* Mo5Nb2TaC8 (Pm, No. 6): r2SCAN D_calc 9.070 g/cm3, mean nearest-neighbour distance 2.184 angstrom, unit-cell parameter a 5.901 angstrom, length of lattice vector b 5.693 angstrom, c-axis lattice parameter 5.923 angstrom, conventional-cell β 119.9 degrees
* ZrNiP (P63/mmc): r2SCAN resistivity–mean free path product along the worst axis 13.9 ×10⁻¹⁶ Ω m²
* Ag4Mg7La3 (C2/m, No. 12): r2SCAN (remark: metallic, and in good metals electrons carry most of the heat) B/G 3.57, longitudinal wave velocity 3.69 km s⁻¹, speed of sound (transverse waves) 1.67 km s⁻¹, mean sound velocity vm 1.88 km s⁻¹, ΘD 193 K, minimum phonon thermal conductivity 0.46 W/m·K
* NbAg3Se2S2 (Cmm2, No. 35), hole carriers: HSE06 with spin–orbit coupling Seebeck coefficient at 900 K and a carrier concentration of 1e+18 cm⁻³ 712 μV K⁻¹, Seebeck coefficient at 900 K and a carrier concentration of 1e+19 cm⁻³ 514 μV K⁻¹, Seebeck coefficient at 900 K and a carrier concentration of 1e+20 cm⁻³ 321 μV K⁻¹, Seebeck coefficient at 900 K and a carrier concentration of 1e+21 cm⁻³ 146 μV K⁻¹
* CsCl-type CoSc: r2SCAN-L formation energy per atom -0.37 eV per atom
* InPd6Sb2 (P-62m, No. 189): r2SCAN optical dielectric constant (real part, 633 nm) -7.8, imaginary permittivity ε″ at 633 nm 18
* R-3m Ti5Al2C3(0001) on P63/mmc MoS2(0001): r2SCAN+rVV10 shortest interatomic distance across the interface 2.49 angstrom, dipole potential step across the interface -0.19 eV
* ScPt7Ge2 (I4/mmm): r2SCAN absorption cross section per unit volume of a small sphere in water from 400 to 700 nm 11 μm²/μm³, absorption cross section per unit volume of a small sphere in water from 700 to 1350 nm 4.7 μm²/μm³
* BeRh5Mg2B2 (P4/mbm, No. 127): r2SCAN optical dielectric constant (real part, 633 nm) -2.7, imaginary permittivity ε″ at 633 nm 14
* Ca2Zr7O16 (R-3): r2SCAN magnetic moment per atom 0.00 μ_B/atom
* TiIn2Cl5 (Cm, No. 8): r2SCAN+U+rVV10 effective electron mass at 6° to the c direction 4.1 m0, electron effective mass at 6° from the normal to the bc plane 10 m0, electron effective mass along b 11 m0
* tetragonal double perovskite GaSr2SbO6, point defect Ga_Sb: r2SCAN with HSE06 band edges (1-/2-) level relative to the valence band maximum 1.32 eV, (1-/2-) level's depth below the conduction band minimum 1.91 eV
* CdTi(SO4)3 (R3c): r2SCAN E_above_hull 0.0 meV atom⁻¹, energy of cohesion 4.63 eV per atom, D_calc 3.17 g/cm3
* InBeNaCl4 (P2_1/m, No. 11): r2SCAN+rVV10 distance between the nearest beryllium and chlorine atoms 2.02 angstrom, distance between the nearest sodium and chlorine atoms 2.75 angstrom, distance between the nearest indium and chlorine atoms 3.06 angstrom
* zinc-blende GaAs, diffusion of interstitial Ni, neutral charge state: r2SCAN 3D migration barrier 0.46 eV
* Hg3PbTeSe3 (Cm, No. 8): HSE06 calculated VBM–CBM gap 1.10 eV
* WTe2 (R3m, No. 160), hole carriers: HSE06 with spin–orbit coupling Seebeck coefficient at 600 K and a carrier concentration of 1e+18 cm⁻³ 558 μV K⁻¹, Seebeck coefficient at 600 K and a carrier concentration of 1e+19 cm⁻³ 360 μV K⁻¹, Seebeck coefficient at 600 K and a carrier concentration of 1e+20 cm⁻³ 169 μV K⁻¹, Seebeck coefficient at 600 K and a carrier concentration of 1e+21 cm⁻³ 56 μV K⁻¹
* GaPd2MgSr (I-4m2, No. 119): vdW-DF3-opt2 density of electronic states g(E) within roughly 0.2 eV on either side of the Fermi level 0.460 states/eV per atom
* RhZrAs (Pnma, No. 62): r2SCAN electric field gradient Vzz at Zr -4.11 ×10²¹ V/m², EFG asymmetry parameter η at the Zr site 0.01, magnitude of e²qQ/h at the Zr site 17.5 MHz, maximum zirconium nuclear quadrupole resonance (NQR) frequency 5.25 MHz, electric field gradient Vzz at Rh 1.12 ×10²¹ V/m², EFG asymmetry parameter η at the Rh site 0.40
* Al3InAsSb3 (P3m1, No. 156): HSE06 calculated VBM–CBM gap 0.92 eV
* Cm(OH)2Br (P2_1/m, No. 11): r2SCAN Cm 6d PDOS per atom integrated over occupied states 1.2, center of gravity of occupied Cm 6d states relative to the valence band edge Ev -3.01 eV, Cm 5f PDOS per atom integrated over occupied states 7.1, center of gravity of occupied Cm 5f states relative to the valence band edge Ev -1.00 eV, per-atom electron population of the occupied O(2p) states 4.9, oxygen 2p band centre (filled states only, valence band top at zero) -3.27 eV
* WY2O6 (P2_12_12_1, No. 19), point defect Nb_W: r2SCAN with HSE06 band edges 300 K emission peak width (FWHM) for capture of a CBM electron by the 0 charge state 0.71 eV
* CClN (I4mm), at 4 GPa: HSE06+BSE electron–hole binding energy of the lowest direct excitonic state 2.101 eV, EX (lowest bright state) 5.307 eV, real part of the complex refractive index at 589 nm with excitonic effects 1.782
* Pd2ThY (Amm2, No. 38): r2SCAN reflectivity (450 nm) 44 %, reflectivity (550 nm) 49 %, reflectivity (633 nm) 50 %, reflectivity (650 nm) 49 %
* CuNbF6 (Fm-3m): r2SCAN C11 69.3 GPa, C12 40.9 GPa, C44 5.3 GPa
* GaAl3Au2Hf2 (Fmmm, No. 69): r2SCAN cell volume per atom 17.0 Å3/atom
* Y4Ni3Ru (P4/mmm): r2SCAN resistivity–mean free path product along the worst axis 15.2 ×10⁻¹⁶ Ω m²
* In3Au4Sb (Pmm2, No. 25): r2SCAN D_calc 12.05 g/cm3, E_hull (compound itself excluded from the hull) 32 meV atom⁻¹, DOS at the Fermi level 0.33 per eV per atom
* MgSrBaS3 (Pnma, No. 62): r2SCAN+rVV10 electron density-of-states effective mass 0.54 m0, conduction-band effective DOS at 300 K 9.9e+18 cm^-3, energy separation between the two lowest conduction bands 0.16 eV, mh* 1.5 m0, valence band DOS mass 2.7 m0, Nv at 300 K 1.1e+20 cm^-3
* IrSnGaS2 (Cm, No. 8): r2SCAN electron Fröhlich coupling constant 0.323, polaron binding energy E_pol (electron) 9.9 meV, electron-polaron mass m_pol 0.32 m0, hole Fröhlich coupling constant 0.391, Eb (hole polaron) 12 meV, h⁺ polaron eff. mass 0.51 m0
* BaCaPtSi3 (Fmmm): r2SCAN formation energy per atom -0.76 eV per atom
* AgAlGeTe4 (I-4), at 300 K: r2SCAN+rVV10 median phonon MFP for thermal transport 66 nm, median vg of heat-carrying phonons 1.6 km s⁻¹, median lifetime of heat-carrying phonons 36 ps